We ran r2SCAN+rVV10 on triclinic C28H22N4O2 [No. 2] and found that its effective mass of electrons at an angle of 21° to [111] is 3.3 m₀ and its effective mass of electrons at an angle of 29° to [1−1−1] is 8.8 m₀. We ran r²SCAN on rhombohedral Na2LaAtO6 [No. 148] and found that its electron mass m* in the basal (ab) plane is 0.87 m₀ and its electron effective mass m_e* along the c direction is 0.82 m₀. When monoclinic AgNpCl6 [No. 12] is calculated with r2SCAN+rVV10, the electron effective mass along [10−1] is 1.7 m₀, the effective mass of electrons at an angle of 2° to [101] is 2.1 m₀ and the electron effective mass along the b axis is 31 m₀. When monoclinic CsCrP2O2Se4S [No. 5] is calculated with r2SCAN+rVV10, the effective mass of electrons at an angle of 4° to [10−1] is 0.30 m₀, the electron effective mass along the b axis is 5.0 m₀ and the effective mass of electrons at an angle of 20° to the normal of the ab plane is 6.4 m₀. We ran r²SCAN on orthorhombic InAl4S7 [No. 31] and found that its effective electron mass in the a direction is 11 m₀ and its electron effective mass m_e* along the c direction is 44 m₀. We ran r²SCAN on triclinic AsSO5 [No. 2] and found that its electron effective mass along a direction 8° from [001] is 0.30 m₀, its effective mass of conduction electrons along a direction inclined 7° to the reciprocal lattice vector a* is 1.9 m₀ and its electron effective mass at 12° from the normal to the ac plane is 3.5 m₀. When monoclinic RbPbTaO4 [No. 11] is calculated with r²SCAN, the effective electron mass in the a direction is 0.55 m₀ and the electron effective mass along the b axis is 0.72 m₀. We ran r²SCAN on triclinic NaZnHP2O7 [No. 2] and found that its effective mass of electrons at an angle of 24° to [11−1] is 0.46 m₀, its effective mass of electrons at an angle of 25° to [1−11] is 0.48 m₀ and its effective mass of electrons at an angle of 14° to [1−1−1] is 0.54 m₀. We ran r2SCAN+rVV10 on orthorhombic BaHfTe3 [No. 62] and found that its electron effective mass along the b axis is 0.29 m₀, its effective electron mass in the a direction is 0.71 m₀ and its electron effective mass m_e* along the c direction is 1.7 m₀. When Ca3CuRhO6 [C2/c] is calculated with r²SCAN, the effective mass of conduction electrons along a direction inclined 36° to the reciprocal lattice vector a* is 5.6 m₀, the electron effective mass along the b axis is 10 m₀ and the electron effective mass along a direction 36° from [001] is 12 m₀. We ran r2SCAN+rVV10 on monoclinic Ba2SiAs2 [No. 14] and found that its effective mass of electrons at an angle of 5° to the normal of the ab plane is 0.30 m₀, its electron effective mass along the b axis is 0.53 m₀ and its effective electron mass at 5° to the a direction is 0.87 m₀. We ran r2SCAN+rVV10 on rhombohedral Rb3Er3PuS8 [No. 166] and found that its electron mass m* in the basal (ab) plane is 6.3 m₀.